Calculated properties

formula; symmetry; functional; main component V_zz of the EFG tensor at Sr [×10²¹ V/m²]; EFG asymmetry (Sr); unsigned quadrupole coupling constant (QCC) of Sr [MHz]; highest Sr NQR frequency [MHz]; main component V_zz of the EFG tensor at Ga [×10²¹ V/m²]; EFG asymmetry (Ga)
SrIrGa; P4/nmm; r2SCAN; -2.79; 0.00; 20.6; 3.43; 0.56; 0.00